Calculated properties

Ca5SrS6 in #12, Sr-on-Ca antisite defect (Sr_Ca), site 4g at 0 0.33 0, in the growth that favours it most; r2SCAN with HSE06 band edges; ΔEf(q = 0) with the Fermi energy at the VBM 0.09 eV
Ga2In2Se3Te in #6, two-dimensional crystal, 1 layer; HSE06+D3; cleaving energy 0.12 J m⁻²